trigonal Nb6WC2N5 (space group P3m1) was studied in PET-OMAD-S (machine-learned potential), where its volume of the unit cell (Z = 1) equals 150.5 Å³ and its volume per atom equals 10.75 Å³.
FeNi3Cu4 (space group C2/m) was studied in r²SCAN, where its volume of the unit cell (Z = 2) equals 178.2 Å³.
monoclinic SrLa5Se6 (space group C2/m) was studied in r2SCAN+rVV10, where its conventional cell volume (24 atoms) equals 680.2 Å³.
monoclinic CaYV2O6 (space group P21) was studied in r2SCAN+U, where its cell volume V (Z = 2) equals 220.8 Å³.
Within HSE06, cubic Sc3MoO6 (space group Ia-3) is found to have a unit-cell volume of 950.4 Å³ and a number of atoms in the cell of 80.
Within BLYP, trigonal GaSnIO6 (space group P312) is found to have a unit cell volume (Z = 1) of 130.3 Å³ and a volume per atom of 14.47 Å³.
monoclinic InAl4Sb4As (space group Cm) was studied in HSE06, where its conventional cell volume (20 atoms) equals 578.5 Å³.
Within r²SCAN, monoclinic Li2CuGa3 (space group C2/c) is found to have a cell volume of 359.8 Å³ and a number of formula units Z of 4.